tetragonal Y₂Zr₂GaSb (I4mm) by r2SCAN meta-GGA => 4d-projected local density of states at the Fermi level per eV per yttrium atom 0.89, 4d-projected local density of states at the Fermi level per eV per zirconium atom 1.18, 4s-projected local density of states at the Fermi level per eV per gallium atom 0.017, 4p-projected local density of states at the Fermi level per eV per gallium atom 0.39, 5s-projected local density of states at the Fermi level per eV per antimony atom 0.013, 5p-projected local density of states at the Fermi level per eV per antimony atom 0.16
tetragonal YFe₂Al₂C (P4/mmm) by r2SCAN meta-GGA => 4d-projected local density of states at the Fermi level per eV per yttrium atom 0.58, 3d-projected local density of states at the Fermi level per eV per iron atom 0.57, 3p-projected local density of states at the Fermi level per eV per aluminum atom 0.20, 2p-projected local density of states at the Fermi level per eV per carbon atom 0.098
triclinic Pd₃AuGa (P-1) by r2SCAN meta-GGA => 4d-projected local density of states at the Fermi level per eV per palladium atom 0.33, 5d-projected local density of states at the Fermi level per eV per gold atom 0.13, 4s-projected local density of states at the Fermi level per eV per gallium atom 0.11, 4p-projected local density of states at the Fermi level per eV per gallium atom 0.37
Pt2Ge3 (P21/m) by r2SCAN meta-GGA => 5d-projected local density of states at the Fermi level per eV per platinum atom 0.19, 4s-projected local density of states at the Fermi level per eV per germanium atom 0.049, 4p-projected local density of states at the Fermi level per eV per germanium atom 0.33
tetragonal La₂Ni₄SbAs₃ (P-4m2) by r2SCAN meta-GGA => 4p-projected local density of states at the Fermi level per eV per arsenic atom 0.28
CaSc3Al8 (R3m) by r2SCAN meta-GGA => 3d-projected local density of states at the Fermi level per eV per calcium atom 0.57, 3d-projected local density of states at the Fermi level per eV per scandium atom 1.30, 3p-projected local density of states at the Fermi level per eV per aluminum atom 0.31
CaLa2Bi3 (Immm) by r2SCAN+rVV10 => 3d-projected local density of states at the Fermi level per eV per calcium atom 0.32, 5d-projected local density of states at the Fermi level per eV per lanthanum atom 0.27, 4f-projected local density of states at the Fermi level per eV per lanthanum atom 0.15, 6s-projected local density of states at the Fermi level per eV per bismuth atom 0.004, 6p-projected local density of states at the Fermi level per eV per bismuth atom 1.03
Y3RhZn8 (R3m) by r2SCAN meta-GGA => 4d-projected local density of states at the Fermi level per eV per yttrium atom 0.80, 4d-projected local density of states at the Fermi level per eV per rhodium atom 0.54, 3d-projected local density of states at the Fermi level per eV per zinc atom 0.011
monoclinic NiIr₂Ge₄ (C2/m) by r2SCAN meta-GGA => 3d-projected local density of states at the Fermi level per eV per nickel atom 0.29, 5d-projected local density of states at the Fermi level per eV per iridium atom 0.34, 4s-projected local density of states at the Fermi level per eV per germanium atom 0.032, 4p-projected local density of states at the Fermi level per eV per germanium atom 0.25
orthorhombic Y₆RuPd₅ (Cmmm) by r2SCAN meta-GGA => 4d-projected local density of states at the Fermi level per eV per yttrium atom 0.56, 4d-projected local density of states at the Fermi level per eV per ruthenium atom 0.65, 4d-projected local density of states at the Fermi level per eV per palladium atom 0.18
trigonal RbTl₃Mn₂Cl₉ (P-3m1) by r2SCAN+U+rVV10 => 6s-projected local density of states at the Fermi level per eV per thallium atom 0.00, 6p-projected local density of states at the Fermi level per eV per thallium atom 0.00, 3d-projected local density of states at the Fermi level per eV per manganese atom 0.37, 3p-projected local density of states at the Fermi level per eV per chlorine atom 0.16
YMgSn (I4/mmm) by r2SCAN meta-GGA => 4d-projected local density of states at the Fermi level per eV per yttrium atom 0.60, 5s-projected local density of states at the Fermi level per eV per tin atom 0.010, 5p-projected local density of states at the Fermi level per eV per tin atom 0.23
orthorhombic Y₂FeRh₂Ir₂B₄ (Fmmm) by r2SCAN meta-GGA => 4d-projected local density of states at the Fermi level per eV per yttrium atom 0.27, 3d-projected local density of states at the Fermi level per eV per iron atom 0.49, 4d-projected local density of states at the Fermi level per eV per rhodium atom 0.12, 5d-projected local density of states at the Fermi level per eV per iridium atom 0.11, 2p-projected local density of states at the Fermi level per eV per boron atom 0.075
tetragonal Ni₂AgAl₃ (P4/mmm) by r2SCAN meta-GGA => 3d-projected local density of states at the Fermi level per eV per nickel atom 0.38, 4d-projected local density of states at the Fermi level per eV per silver atom 0.041, 3p-projected local density of states at the Fermi level per eV per aluminum atom 0.24
rhombohedral SrAu₂Ga (R-3m) by r2SCAN meta-GGA => 4d-projected local density of states at the Fermi level per eV per strontium atom 0.32, 5d-projected local density of states at the Fermi level per eV per gold atom 0.082, 4s-projected local density of states at the Fermi level per eV per gallium atom 0.066, 4p-projected local density of states at the Fermi level per eV per gallium atom 0.72
rhombohedral YSc₂Zn₉ (R-3m) by r2SCAN meta-GGA => 4d-projected local density of states at the Fermi level per eV per yttrium atom 1.01, 3d-projected local density of states at the Fermi level per eV per scandium atom 1.63, 3d-projected local density of states at the Fermi level per eV per zinc atom 0.014
tetragonal Ba₂Ca₂BiSbN (I4mm) by r2SCAN+rVV10 => 2p-projected local density of states at the Fermi level per eV per nitrogen atom 0.80
tetragonal Ta₂Ru₅GaB₂ (P4/mbm) by r2SCAN meta-GGA => 5d-projected local density of states at the Fermi level per eV per tantalum atom 0.41, 4d-projected local density of states at the Fermi level per eV per ruthenium atom 0.42, 4s-projected local density of states at the Fermi level per eV per gallium atom 0.007, 4p-projected local density of states at the Fermi level per eV per gallium atom 0.084, 2p-projected local density of states at the Fermi level per eV per boron atom 0.067
monoclinic Sr₆Sb₂N (P2₁/c) by r2SCAN+rVV10 => 4d-projected local density of states at the Fermi level per eV per strontium atom 0.53, 5s-projected local density of states at the Fermi level per eV per antimony atom 0.030, 5p-projected local density of states at the Fermi level per eV per antimony atom 0.069, 2p-projected local density of states at the Fermi level per eV per nitrogen atom 0.099
Ca2CoNi2As3 (Immm) by r2SCAN meta-GGA => 3d-projected local density of states at the Fermi level per eV per calcium atom 0.18, 3d-projected local density of states at the Fermi level per eV per cobalt atom 0.64, 3d-projected local density of states at the Fermi level per eV per nickel atom 0.86, 4s-projected local density of states at the Fermi level per eV per arsenic atom 0.019, 4p-projected local density of states at the Fermi level per eV per arsenic atom 0.29
rhombohedral BaScF₆ (R-3m) by r2SCAN meta-GGA => 5d-projected local density of states at the Fermi level per eV per barium atom 0.009, 3d-projected local density of states at the Fermi level per eV per scandium atom 0.028, 2p-projected local density of states at the Fermi level per eV per fluorine atom 0.77
tetragonal VCoNi₂ (P4/mmm) by r2SCAN meta-GGA => 3d-projected local density of states at the Fermi level per eV per vanadium atom 0.97, 3d-projected local density of states at the Fermi level per eV per cobalt atom 0.48, 3d-projected local density of states at the Fermi level per eV per nickel atom 0.41
trigonal Y₆Al₃S₁₄ (P3) by r2SCAN meta-GGA => 4d-projected local density of states at the Fermi level per eV per yttrium atom 0.053, 3p-projected local density of states at the Fermi level per eV per aluminum atom 0.010, 3p-projected local density of states at the Fermi level per eV per sulfur atom 0.44
Y4Ru3Au (P4/mmm) by r2SCAN meta-GGA => 4d-projected local density of states at the Fermi level per eV per yttrium atom 0.34, 4d-projected local density of states at the Fermi level per eV per ruthenium atom 0.35, 5d-projected local density of states at the Fermi level per eV per gold atom 0.058
WPt9Ga2 (P4/mmm) by r2SCAN meta-GGA => 5d-projected local density of states at the Fermi level per eV per tungsten atom 1.51, 5d-projected local density of states at the Fermi level per eV per platinum atom 0.43, 4s-projected local density of states at the Fermi level per eV per gallium atom 0.012, 4p-projected local density of states at the Fermi level per eV per gallium atom 0.080
tetragonal Fe₄AuAl₅ (P4/mmm) by r2SCAN meta-GGA => 3d-projected local density of states at the Fermi level per eV per iron atom 0.72, 5d-projected local density of states at the Fermi level per eV per gold atom 0.057, 3p-projected local density of states at the Fermi level per eV per aluminum atom 0.14
MgIn3Sn2 (Cmmm) by r2SCAN meta-GGA => 5s-projected local density of states at the Fermi level per eV per indium atom 0.13, 5p-projected local density of states at the Fermi level per eV per indium atom 0.30, 5s-projected local density of states at the Fermi level per eV per tin atom 0.078, 5p-projected local density of states at the Fermi level per eV per tin atom 0.46
hexagonal TiWRh₆ (P-6m2) by r2SCAN meta-GGA => 3d-projected local density of states at the Fermi level per eV per titanium atom 0.42, 5d-projected local density of states at the Fermi level per eV per tungsten atom 0.42, 4d-projected local density of states at the Fermi level per eV per rhodium atom 0.60
SrMgNiZn2 (Imm2) by r2SCAN meta-GGA => 4d-projected local density of states at the Fermi level per eV per strontium atom 0.70, 3d-projected local density of states at the Fermi level per eV per nickel atom 0.50, 3d-projected local density of states at the Fermi level per eV per zinc atom 0.008
orthorhombic RbCuTiSe₂S (Cmcm) by r2SCAN meta-GGA => 3d-projected local density of states at the Fermi level per eV per copper atom 0.033, 3d-projected local density of states at the Fermi level per eV per titanium atom 0.38, 4p-projected local density of states at the Fermi level per eV per selenium atom 0.033, 3p-projected local density of states at the Fermi level per eV per sulfur atom 0.035
hexagonal BaRh₃Si₂ (P6/mmm) by r2SCAN meta-GGA => 5d-projected local density of states at the Fermi level per eV per barium atom 0.091, 4d-projected local density of states at the Fermi level per eV per rhodium atom 0.28, 3p-projected local density of states at the Fermi level per eV per silicon atom 0.21
L10 CoNi by r2SCAN meta-GGA => 3d-projected local density of states at the Fermi level per eV per cobalt atom 0.65, 3d-projected local density of states at the Fermi level per eV per nickel atom 0.41